Formula	Symmetry	Functional	Remark	Net moment per formula unit [μB]
GeO$_{32}$Se$_{15}$	Cm, #8	HSE06+D3	-	0.00
F$_{9}$RbTi$_{2}$	C2/c, #15	DFT-r2SCAN	-	0.00
Ge$_{3}$Ni$_{2}$O$_{8}$	C2/m, #12	r2SCAN+U	-	0.00
Co$_{4}$FePd	P3m1, #156	DFT-r2SCAN	another spin order may be lower	10.47
In$_{3}$Rh$_{4}$Ti	Im$\bar{3}$m, #229	DFT-r2SCAN	-	0.00
EuSrSb2As2	Pm	DFT-r2SCAN	another spin order may be lower	6.75
C$_{4}$ReSc$_{3}$	Immm, #71	DFT-r2SCAN	-	0.00
F$_{6}$LiP	R$\bar{3}$, #148	r2SCAN0	-	0.00